compound  symmetry  experiment  method  remark  result
PuCeCl$_{6}$  #174  -  r2SCAN+U  -  energy above hull 1 meV/atom; density 4.76 g/cm³
Al$_{5}$CuNi$_{2}$  #6  -  r2SCAN  -  energy of formation -0.3 eV per atom
BaAg2Se2  Pnma  -  r2SCAN+rVV10  -  energy above hull 0.0 meV/atom; cohesive energy 3.84 eV/atom; density 6.67 g/cm³
WSi$_{2}$/Si(100)  -  WSi2 on Si: Schottky barrier for electrons 0.65 eV (n-type Si, hexagonal WSi2 formed at 450 C, I-V), Schottky barrier for holes 0.43 eV (p-type)  r2SCAN with HSE06 band edges  this method failed its lab check  electron barrier 0.61 eV; hole barrier 0.51 eV